Task: estimate the HSE06 result for lanthanum substituting for hafnium paired with the lithium interstitial (La_Hf–Li_i) in monoclinic hafnium(IV) oxide (remark: some electrons of La_Hf–Li_i(-1) may be the host's own; some electrons of La_Hf–Li_i(-2) may be the host's own).
Answer: (-1/-2) thermodynamic transition level above the valence band edge 5.60 eV and (-1/-2) thermodynamic transition level below the conduction band edge 0.09 eV

Task: estimate the r2SCAN with HSE06 band edges result for Ga vacancy in Zn3InGaO6 [R3m].
Answer: (-2/-3) thermodynamic transition level above the valence band edge 1.73 eV and (-2/-3) thermodynamic transition level below the conduction band edge 1.07 eV

Task: estimate the r2SCAN+rVV10 with HSE06 band edges result for nickel substituting for bismuth (Ni_Bi) in rhombohedral bismuth(III) iodide [R-3, No. 148].
Answer: (-2/-3) thermodynamic transition level above the valence band edge 2.85 eV and (-2/-3) thermodynamic transition level below the conduction band edge 0.23 eV

Task: estimate the r2SCAN with HSE06 band edges result for Mg on Y's site in YZnPO [R-3m].
Answer: (0/-1) thermodynamic transition level above the valence band edge 0.02 eV and (0/-1) thermodynamic transition level below the conduction band edge 2.02 eV

Q: What does HSE06 give for yttrium substituting for barium (Y_Ba) in rock-salt baria?
A: The (+1/0) thermodynamic transition level above the valence band edge is 3.32 eV and the (+1/0) thermodynamic transition level below the conduction band edge is 0.00 eV.

Q: What does r2SCAN with HSE06 band edges give for nitrogen substituting for oxygen (N_O) in gallium orthovanadate [C2/m, No. 12] (on the 4i (0.14, 0, 1.0) site)?
A: The (+3/+2) thermodynamic transition level above the valence band edge is 1.37 eV and the (+3/+2) thermodynamic transition level below the conduction band edge is 2.34 eV.

Q: What does r2SCAN with HSE06 band edges give for C on W's site in WO3 [P21/c]?
A: The (+2/-2) thermodynamic transition level above the valence band edge is 1.74 eV and the (+2/-2) thermodynamic transition level below the conduction band edge is 1.35 eV.

Task: estimate the r2SCAN+rVV10 with HSE06 band edges result for Bi on I's site in Sr4BiI5 [C2/m] (site 2c at 0 0 0.5).
Answer: (+1/0) thermodynamic transition level above the valence band edge 0.06 eV, (+1/0) thermodynamic transition level below the conduction band edge 1.92 eV, (0/-1) thermodynamic transition level above the valence band edge 0.61 eV, (0/-1) thermodynamic transition level below the conduction band edge 1.38 eV, (-1/-2) thermodynamic transition level above the valence band edge 1.62 eV and (-1/-2) thermodynamic transition level below the conduction band edge 0.36 eV

Q: What does HSE06 give for chlorine substituting for selenium paired with a zinc monovacancy (Cl_Se–V_Zn) in zinc-blende ZnSe [F-43m, No. 216] (remark: the host may rearrange around Cl_Se–v_Zn(+1))?
A: The (+1/-1) thermodynamic transition level above the valence band edge is 0.35 eV and the (+1/-1) thermodynamic transition level below the conduction band edge is 2.07 eV.

Task: estimate the r2SCAN+rVV10 with HSE06 band edges result for nickel substituting for zinc (Ni_Zn) in zinc-blende ZnTe.
Answer: (0/-1) thermodynamic transition level above the valence band edge 1.12 eV, (0/-1) thermodynamic transition level below the conduction band edge 1.20 eV, (-1/-2) thermodynamic transition level above the valence band edge 2.12 eV and (-1/-2) thermodynamic transition level below the conduction band edge 0.19 eV

Q: What does HSE06 give for nickel substituting for zinc (Ni_Zn) in brannerite-type zinc metavanadate?
A: The (+1/0) thermodynamic transition level above the valence band edge is 0.55 eV, the (+1/0) thermodynamic transition level below the conduction band edge is 3.43 eV, the (0/-1) thermodynamic transition level above the valence band edge is 3.07 eV and the (0/-1) thermodynamic transition level below the conduction band edge is 0.91 eV.

Q: What does r2SCAN with HSE06 band edges give for fluorine substituting for oxygen (F_O) in K2NiF4-type HfSr2O4 (Wyck. 4e, frac. coords [0, 0, 0.16]) (remark: The perfect crystal gains by a distortion that a defect or a carrier set off in another calculation, so it is probably unstable at 0 K, and these numbers are for the undistorted form)?
A: The (+1/-1) thermodynamic transition level above the valence band edge is 4.67 eV and the (+1/-1) thermodynamic transition level below the conduction band edge is 0.59 eV.

Task: estimate the r2SCAN+rVV10 with HSE06 band edges result for Ni on Mg's site in MgHg2Se3 [Imm2].
Answer: (+1/0) thermodynamic transition level above the valence band edge 0.15 eV and (+1/0) thermodynamic transition level below the conduction band edge 0.82 eV

Q: What does r2SCAN with HSE06 band edges give for promethium substituting for lithium (Pm_Li) in beta-lithium orthophosphate (site 2a: 0 0.16 0) (remark: further charges may be stable; 4f levels left out)?
A: The (+2/0) thermodynamic transition level above the valence band edge is 5.20 eV, the (+2/0) thermodynamic transition level below the conduction band edge is 2.82 eV, the (0/-2) thermodynamic transition level above the valence band edge is 7.27 eV and the (0/-2) thermodynamic transition level below the conduction band edge is 0.74 eV.

Q: What does r2SCAN with HSE06 band edges give for interstitial indium (In_i) in Ti2In2O7 [C2/m, No. 12]?
A: The (+3/+1) thermodynamic transition level above the valence band edge is 3.32 eV, the (+3/+1) thermodynamic transition level below the conduction band edge is 1.55 eV, the (+1/0) thermodynamic transition level above the valence band edge is 4.17 eV, the (+1/0) thermodynamic transition level below the conduction band edge is 0.69 eV, the (0/-1) thermodynamic transition level above the valence band edge is 4.20 eV and the (0/-1) thermodynamic transition level below the conduction band edge is 0.66 eV.

Task: estimate the r2SCAN with HSE06 band edges result for nitrogen substituting for oxygen (N_O) in SnIn2O5 [Cmcm, No. 63] (4c site (0, 0.75, 0.25)).
Answer: (+1/0) thermodynamic transition level above the valence band edge 0.99 eV, (+1/0) thermodynamic transition level below the conduction band edge 1.93 eV, (0/-1) thermodynamic transition level above the valence band edge 1.66 eV and (0/-1) thermodynamic transition level below the conduction band edge 1.26 eV